DFT results

Compound & Space group & Case & Theory & Remark & Result \\
\hline
orthorhombic Bi$_2$SiO$_5$ & Cmc2$_1$ & valence-band holes & HSE06+SOC & - & Seebeck coefficient at 900 K and a carrier concentration of 1e+18 cm⁻³ 753 μV K⁻¹; Seebeck coefficient at 900 K and a carrier concentration of 1e+19 cm⁻³ 555 μV K⁻¹; Seebeck coefficient at 900 K and a carrier concentration of 1e+20 cm⁻³ 358 μV K⁻¹; Seebeck coefficient at 900 K and a carrier concentration of 1e+21 cm⁻³ 174 μV K⁻¹ \\
Ag$_2$ZnSiTe$_4$ & I$\bar{4}$2m & electrons as charge carriers & HSE06+SOC & - & Seebeck coefficient at 900 K and a carrier concentration of 1e+18 cm⁻³ -484 μV K⁻¹; Seebeck coefficient at 900 K and a carrier concentration of 1e+19 cm⁻³ -327 μV K⁻¹; Seebeck coefficient at 900 K and a carrier concentration of 1e+20 cm⁻³ -172 μV K⁻¹ \\
LaAsO3 & P21/m & electrons & HSE06+SOC & - & Seebeck coefficient at 900 K and a carrier concentration of 1e+18 cm⁻³ -702 μV K⁻¹; Seebeck coefficient at 900 K and a carrier concentration of 1e+19 cm⁻³ -504 μV K⁻¹; Seebeck coefficient at 900 K and a carrier concentration of 1e+20 cm⁻³ -308 μV K⁻¹; Seebeck coefficient at 900 K and a carrier concentration of 1e+21 cm⁻³ -131 μV K⁻¹ \\
In$_4$SeS$_3$ & Pmn2$_1$ & valence-band holes & HSE06+SOC & - & Seebeck coefficient at 900 K and a carrier concentration of 1e+18 cm⁻³ 741 μV K⁻¹; Seebeck coefficient at 900 K and a carrier concentration of 1e+19 cm⁻³ 545 μV K⁻¹; Seebeck coefficient at 900 K and a carrier concentration of 1e+20 cm⁻³ 347 μV K⁻¹; Seebeck coefficient at 900 K and a carrier concentration of 1e+21 cm⁻³ 150 μV K⁻¹ \\
CuBS2 & P21 & holes & r²SCAN+SOC & The undoped crystal's own electrons and holes change the coefficient by 10 μV/K or more up to 10¹⁸ per cm³ at 900 K, and the second set's often at heavier doping and lower temperature too. Those values hang on the gap, and on giving electrons and holes the same relaxation time. r2SCAN usually makes a gap too narrow. HSE06 gives these bands a gap of 1.96 eV & Seebeck coefficient at 900 K and a carrier concentration of 1e+18 cm⁻³ 458 μV K⁻¹; Seebeck coefficient at 900 K and a carrier concentration of 1e+19 cm⁻³ 615 μV K⁻¹; Seebeck coefficient at 900 K and a carrier concentration of 1e+20 cm⁻³ 423 μV K⁻¹; Seebeck coefficient at 900 K and a carrier concentration of 1e+21 cm⁻³ 231 μV K⁻¹ \\
CaC$_2$O$_4$ & Pmna & electrons as charge carriers & r²SCAN+SOC & - & Seebeck coefficient at 900 K and a carrier concentration of 1e+18 cm⁻³ -791 μV K⁻¹; Seebeck coefficient at 900 K and a carrier concentration of 1e+19 cm⁻³ -592 μV K⁻¹; Seebeck coefficient at 900 K and a carrier concentration of 1e+20 cm⁻³ -394 μV K⁻¹; Seebeck coefficient at 900 K and a carrier concentration of 1e+21 cm⁻³ -189 μV K⁻¹ \\
Ag2CdSiSe4 & I-42m & electrons & HSE06+SOC & - & Seebeck coefficient at 900 K and a carrier concentration of 1e+18 cm⁻³ -396 μV K⁻¹; Seebeck coefficient at 900 K and a carrier concentration of 1e+19 cm⁻³ -208 μV K⁻¹; Seebeck coefficient at 900 K and a carrier concentration of 1e+20 cm⁻³ -74 μV K⁻¹ \\
Sr$_5$Ge$_2$N$_6$ & C2/c & electrons as charge carriers & HSE06+SOC & - & Seebeck coefficient at 900 K and a carrier concentration of 1e+18 cm⁻³ -483 μV K⁻¹; Seebeck coefficient at 900 K and a carrier concentration of 1e+19 cm⁻³ -288 μV K⁻¹; Seebeck coefficient at 900 K and a carrier concentration of 1e+20 cm⁻³ -115 μV K⁻¹ \\
CaCuScSeS$_2$ & Cmcm & electrons as charge carriers & r²SCAN+SOC & The undoped crystal's own electrons and holes change the coefficient by 10 μV/K or more up to 10¹⁸ per cm³ at 900 K, and the second set's often at heavier doping and lower temperature too. Those values hang on the gap, and on giving electrons and holes the same relaxation time. r2SCAN usually makes a gap too narrow. HSE06 gives these bands a gap of 1.64 eV & Seebeck coefficient at 900 K and a carrier concentration of 1e+18 cm⁻³ -508 μV K⁻¹; Seebeck coefficient at 900 K and a carrier concentration of 1e+19 cm⁻³ -476 μV K⁻¹; Seebeck coefficient at 900 K and a carrier concentration of 1e+20 cm⁻³ -284 μV K⁻¹; Seebeck coefficient at 900 K and a carrier concentration of 1e+21 cm⁻³ -114 μV K⁻¹ \\
Ba3AlP3 & Cmce & holes & HSE06+SOC & - & Seebeck coefficient at 900 K and a carrier concentration of 1e+18 cm⁻³ 710 μV K⁻¹; Seebeck coefficient at 900 K and a carrier concentration of 1e+19 cm⁻³ 520 μV K⁻¹; Seebeck coefficient at 900 K and a carrier concentration of 1e+20 cm⁻³ 323 μV K⁻¹; Seebeck coefficient at 900 K and a carrier concentration of 1e+21 cm⁻³ 140 μV K⁻¹ \\
Zn$_3$(BO$_3$)$_2$ & P$\bar{1}$ & valence-band holes & r²SCAN+SOC & - & Seebeck coefficient at 900 K and a carrier concentration of 1e+18 cm⁻³ 776 μV K⁻¹; Seebeck coefficient at 900 K and a carrier concentration of 1e+19 cm⁻³ 577 μV K⁻¹; Seebeck coefficient at 900 K and a carrier concentration of 1e+20 cm⁻³ 379 μV K⁻¹; Seebeck coefficient at 900 K and a carrier concentration of 1e+21 cm⁻³ 180 μV K⁻¹ \\
Li2TeO3 & C2/c & holes & r²SCAN+SOC & - & Seebeck coefficient at 900 K and a carrier concentration of 1e+18 cm⁻³ 792 μV K⁻¹; Seebeck coefficient at 900 K and a carrier concentration of 1e+19 cm⁻³ 594 μV K⁻¹; Seebeck coefficient at 900 K and a carrier concentration of 1e+20 cm⁻³ 395 μV K⁻¹; Seebeck coefficient at 900 K and a carrier concentration of 1e+21 cm⁻³ 196 μV K⁻¹ \\
La2GeI2 & R-3m & electrons & HSE06+SOC & - & Seebeck coefficient at 900 K and a carrier concentration of 1e+18 cm⁻³ -256 μV K⁻¹; Seebeck coefficient at 900 K and a carrier concentration of 1e+19 cm⁻³ -353 μV K⁻¹; Seebeck coefficient at 900 K and a carrier concentration of 1e+20 cm⁻³ -274 μV K⁻¹; Seebeck coefficient at 900 K and a carrier concentration of 1e+21 cm⁻³ -90 μV K⁻¹ \\
MgInGaSe4 & I-4 & holes & r²SCAN+SOC & - & Seebeck coefficient at 900 K and a carrier concentration of 1e+18 cm⁻³ 774 μV K⁻¹; Seebeck coefficient at 900 K and a carrier concentration of 1e+19 cm⁻³ 576 μV K⁻¹; Seebeck coefficient at 900 K and a carrier concentration of 1e+20 cm⁻³ 379 μV K⁻¹; Seebeck coefficient at 900 K and a carrier concentration of 1e+21 cm⁻³ 192 μV K⁻¹ \\
Ba$_2$NF & R$\bar{3}$m & valence-band holes & HSE06+SOC & - & Seebeck coefficient at 900 K and a carrier concentration of 1e+18 cm⁻³ 884 μV K⁻¹; Seebeck coefficient at 900 K and a carrier concentration of 1e+19 cm⁻³ 686 μV K⁻¹; Seebeck coefficient at 900 K and a carrier concentration of 1e+20 cm⁻³ 487 μV K⁻¹; Seebeck coefficient at 900 K and a carrier concentration of 1e+21 cm⁻³ 290 μV K⁻¹ \\
InAsF$_6$ & R$\bar{3}$ & valence-band holes & HSE06+SOC & The holes are so heavy that they may hop rather than move in bands, which the calculation assumes & Seebeck coefficient at 900 K and a carrier concentration of 1e+18 cm⁻³ 859 μV K⁻¹; Seebeck coefficient at 900 K and a carrier concentration of 1e+19 cm⁻³ 661 μV K⁻¹; Seebeck coefficient at 900 K and a carrier concentration of 1e+20 cm⁻³ 462 μV K⁻¹; Seebeck coefficient at 900 K and a carrier concentration of 1e+21 cm⁻³ 262 μV K⁻¹ \\
NbO2 & P21/c & holes & HSE06+SOC & - & Seebeck coefficient at 900 K and a carrier concentration of 1e+18 cm⁻³ 386 μV K⁻¹; Seebeck coefficient at 900 K and a carrier concentration of 1e+19 cm⁻³ 596 μV K⁻¹; Seebeck coefficient at 900 K and a carrier concentration of 1e+20 cm⁻³ 405 μV K⁻¹; Seebeck coefficient at 900 K and a carrier concentration of 1e+21 cm⁻³ 216 μV K⁻¹ \\
Cu2CdSiTeSe3 & Cm & electrons & HSE06+SOC & - & Seebeck coefficient at 900 K and a carrier concentration of 1e+18 cm⁻³ -414 μV K⁻¹; Seebeck coefficient at 900 K and a carrier concentration of 1e+19 cm⁻³ -231 μV K⁻¹; Seebeck coefficient at 900 K and a carrier concentration of 1e+20 cm⁻³ -117 μV K⁻¹ \\
orthorhombic SiSe2 & Ibam & holes & HSE06+SOC & - & Seebeck coefficient at 900 K and a carrier concentration of 1e+18 cm⁻³ 736 μV K⁻¹; Seebeck coefficient at 900 K and a carrier concentration of 1e+19 cm⁻³ 537 μV K⁻¹; Seebeck coefficient at 900 K and a carrier concentration of 1e+20 cm⁻³ 340 μV K⁻¹; Seebeck coefficient at 900 K and a carrier concentration of 1e+21 cm⁻³ 148 μV K⁻¹ \\
ThNI & P4/nmm & valence-band holes & r²SCAN+SOC & - & Seebeck coefficient at 900 K and a carrier concentration of 1e+18 cm⁻³ 727 μV K⁻¹; Seebeck coefficient at 900 K and a carrier concentration of 1e+19 cm⁻³ 530 μV K⁻¹; Seebeck coefficient at 900 K and a carrier concentration of 1e+20 cm⁻³ 343 μV K⁻¹; Seebeck coefficient at 900 K and a carrier concentration of 1e+21 cm⁻³ 198 μV K⁻¹ \\
AgNbTeO$_6$ & P$\bar{3}$1c & valence-band holes & r²SCAN+SOC & The undoped crystal's own electrons and holes change the coefficient by 10 μV/K or more up to 10¹⁸ per cm³ at 600 K and up to 10¹⁹ at 900 K, and the second set's often at heavier doping and lower temperature too. Those values, of which some even have their sign reversed, hang on the gap, and on giving electrons and holes the same relaxation time. r2SCAN usually makes a gap too narrow. HSE06 gives these bands a gap of 1.99 eV & Seebeck coefficient at 900 K and a carrier concentration of 1e+18 cm⁻³ -329 μV K⁻¹; Seebeck coefficient at 900 K and a carrier concentration of 1e+19 cm⁻³ 279 μV K⁻¹; Seebeck coefficient at 900 K and a carrier concentration of 1e+20 cm⁻³ 412 μV K⁻¹; Seebeck coefficient at 900 K and a carrier concentration of 1e+21 cm⁻³ 220 μV K⁻¹ \\
TlBa$_2$(OH)$_7$ & C2/c & valence-band holes & HSE06+SOC & The holes are so heavy that they may hop rather than move in bands, which the calculation assumes & Seebeck coefficient at 900 K and a carrier concentration of 1e+18 cm⁻³ 785 μV K⁻¹; Seebeck coefficient at 900 K and a carrier concentration of 1e+19 cm⁻³ 586 μV K⁻¹; Seebeck coefficient at 900 K and a carrier concentration of 1e+20 cm⁻³ 388 μV K⁻¹; Seebeck coefficient at 900 K and a carrier concentration of 1e+21 cm⁻³ 186 μV K⁻¹ \\
LaY$_2$TaO$_7$ & Cmcm & electrons as charge carriers & r²SCAN+SOC & - & Seebeck coefficient at 900 K and a carrier concentration of 1e+18 cm⁻³ -743 μV K⁻¹; Seebeck coefficient at 900 K and a carrier concentration of 1e+19 cm⁻³ -544 μV K⁻¹; Seebeck coefficient at 900 K and a carrier concentration of 1e+20 cm⁻³ -346 μV K⁻¹; Seebeck coefficient at 900 K and a carrier concentration of 1e+21 cm⁻³ -152 μV K⁻¹ \\
LiGaSi$_2$O$_6$ clinopyroxene & C2/c & valence-band holes & HSE06+SOC & - & Seebeck coefficient at 900 K and a carrier concentration of 1e+18 cm⁻³ 831 μV K⁻¹; Seebeck coefficient at 900 K and a carrier concentration of 1e+19 cm⁻³ 633 μV K⁻¹; Seebeck coefficient at 900 K and a carrier concentration of 1e+20 cm⁻³ 435 μV K⁻¹; Seebeck coefficient at 900 K and a carrier concentration of 1e+21 cm⁻³ 238 μV K⁻¹ \\
CuMg$_2$InS$_4$ & I$\bar{4}$2m & valence-band holes & HSE06+SOC & - & Seebeck coefficient at 900 K and a carrier concentration of 1e+18 cm⁻³ 816 μV K⁻¹; Seebeck coefficient at 900 K and a carrier concentration of 1e+19 cm⁻³ 617 μV K⁻¹; Seebeck coefficient at 900 K and a carrier concentration of 1e+20 cm⁻³ 419 μV K⁻¹; Seebeck coefficient at 900 K and a carrier concentration of 1e+21 cm⁻³ 224 μV K⁻¹ \\
Y3Mg2Sb3O14 & R-3m & holes & HSE06+SOC & - & Seebeck coefficient at 900 K and a carrier concentration of 1e+18 cm⁻³ 819 μV K⁻¹; Seebeck coefficient at 900 K and a carrier concentration of 1e+19 cm⁻³ 621 μV K⁻¹; Seebeck coefficient at 900 K and a carrier concentration of 1e+20 cm⁻³ 422 μV K⁻¹; Seebeck coefficient at 900 K and a carrier concentration of 1e+21 cm⁻³ 224 μV K⁻¹ \\
MgCd3Se4 & P-43m & electrons & HSE06+SOC & - & Seebeck coefficient at 900 K and a carrier concentration of 1e+18 cm⁻³ -394 μV K⁻¹; Seebeck coefficient at 900 K and a carrier concentration of 1e+19 cm⁻³ -205 μV K⁻¹; Seebeck coefficient at 900 K and a carrier concentration of 1e+20 cm⁻³ -71 μV K⁻¹ \\
KCdSb & P4/nmm & valence-band holes & r²SCAN+SOC & The undoped crystal's own electrons and holes change the coefficient by 10 μV/K or more up to 10²⁰ per cm³ at 300 K, up to 10²⁰ at 600 K and up to 10²⁰ at 900 K, and the second set's often at heavier doping and lower temperature too. Those values, of which some even have their sign reversed, hang on the gap, and on giving electrons and holes the same relaxation time. r2SCAN usually makes a gap too narrow. HSE06 gives these bands a gap of 0.14 eV & Seebeck coefficient at 900 K and a carrier concentration of 1e+18 cm⁻³ -32 μV K⁻¹; Seebeck coefficient at 900 K and a carrier concentration of 1e+19 cm⁻³ -27 μV K⁻¹; Seebeck coefficient at 900 K and a carrier concentration of 1e+20 cm⁻³ 27 μV K⁻¹; Seebeck coefficient at 900 K and a carrier concentration of 1e+21 cm⁻³ 89 μV K⁻¹ \\
ZnInAsTe & R3m & holes & HSE06+SOC & - & Seebeck coefficient at 900 K and a carrier concentration of 1e+18 cm⁻³ 559 μV K⁻¹; Seebeck coefficient at 900 K and a carrier concentration of 1e+19 cm⁻³ 412 μV K⁻¹; Seebeck coefficient at 900 K and a carrier concentration of 1e+20 cm⁻³ 224 μV K⁻¹; Seebeck coefficient at 900 K and a carrier concentration of 1e+21 cm⁻³ 91 μV K⁻¹ \\
Ba2ZrS4 & I4/mmm & holes & r²SCAN+SOC & The undoped crystal's own electrons and holes change the coefficient by 10 μV/K or more up to 10¹⁹ per cm³ at 900 K, and the second set's often at heavier doping and lower temperature too. Those values, of which some even have their sign reversed, hang on the gap, and on giving electrons and holes the same relaxation time. r2SCAN usually makes a gap too narrow. HSE06 gives these bands a gap of 1.35 eV & Seebeck coefficient at 900 K and a carrier concentration of 1e+18 cm⁻³ -123 μV K⁻¹; Seebeck coefficient at 900 K and a carrier concentration of 1e+19 cm⁻³ 535 μV K⁻¹; Seebeck coefficient at 900 K and a carrier concentration of 1e+20 cm⁻³ 383 μV K⁻¹; Seebeck coefficient at 900 K and a carrier concentration of 1e+21 cm⁻³ 198 μV K⁻¹ \\
LaTaON2 & Fmmm & electrons & HSE06+SOC & - & Seebeck coefficient at 900 K and a carrier concentration of 1e+18 cm⁻³ -662 μV K⁻¹; Seebeck coefficient at 900 K and a carrier concentration of 1e+19 cm⁻³ -464 μV K⁻¹; Seebeck coefficient at 900 K and a carrier concentration of 1e+20 cm⁻³ -270 μV K⁻¹; Seebeck coefficient at 900 K and a carrier concentration of 1e+21 cm⁻³ -105 μV K⁻¹ \\
half-Heusler LiZnAs & - & valence-band holes & HSE06+SOC & - & Seebeck coefficient at 900 K and a carrier concentration of 1e+18 cm⁻³ 617 μV K⁻¹; Seebeck coefficient at 900 K and a carrier concentration of 1e+19 cm⁻³ 420 μV K⁻¹; Seebeck coefficient at 900 K and a carrier concentration of 1e+20 cm⁻³ 236 μV K⁻¹; Seebeck coefficient at 900 K and a carrier concentration of 1e+21 cm⁻³ 99 μV K⁻¹ \\